Calculated properties

[r²SCAN+rVV10] RbGdZnTe3 (Cmcm): K/μ = 1.83, longitudinal speed of sound = 2.65 km/s, transverse sound velocity = 1.49 km/s, Debye sound velocity vD = 1.66 km/s, characteristic Debye temperature Θ = 152 K, theoretical minimum κL = 0.30 W/mK